Fe4PtPdNi2 [Pmm2, no. 25] by PBEsol => unit cell volume (Z = 1) 96.89 Å³
MgZr2Rh [P4mm] by HISS => unit cell volume (Z = 1) 78.21 Å³
Ca2Si3O8 [C2/m, no. 12] by PBEsol => unit cell volume 270.7 Å³, number of formula units Z 2, volume per atom 10.41 Å³
Ca8In2Si [Immm, no. 71] by r²SCAN => unit cell volume 693.9 Å³, number of atoms in the cell 22, volume per atom 31.54 Å³
SnGeSTe [R3m] by revTPSS => unit cell volume (hexagonal axes) 308.3 Å³, number of atoms in the cell 12
MgYNi2P2 [P-3m1, no. 164] by HSEsol => unit cell volume (Z = 1) 90.39 Å³
MnPd6Ni5 [P4/mmm, no. 123] by PET-OMat-S (machine-learned potential) => unit cell volume (Z = 1) 157.9 Å³, volume per atom 13.16 Å³
Ni2CuPb [Pmmn] by PBEsol => unit cell volume 108.7 Å³, number of formula units Z 2
Li5InO4 [C2] by r²SCAN => unit cell volume 195.4 Å³, number of atoms in the cell 20
BSi2P [I-42d] by PET-MAD-S 1.6 (machine-learned potential) => unit cell volume 242.2 Å³, number of atoms in the cell 16
Cd2SeTe [R-3m] by LDA => unit cell volume (hexagonal axes) 283.7 Å³, number of formula units Z 3
W3MoO12 [P4, no. 75] by PBE => unit cell volume 221.0 Å³, number of formula units Z 1
neodymium(III) sulfide [Pnma, no. 62] by r²SCAN => unit cell volume 478.8 Å³, number of formula units Z 4, volume per atom 23.94 Å³
Mg2ZrBr6 [P21/m] by r2SCAN+rVV10 => unit cell volume (18 atoms) 473.6 Å³
ZrTi3S8 [P2/m] by PET-MAD-S 1.6+D3(BJ) (machine-learned potential) => unit cell volume 245.7 Å³, number of formula units Z 1
RbPbBi [Imm2, no. 44] by r2SCAN+rVV10 => unit cell volume 447.2 Å³, number of atoms in the cell 12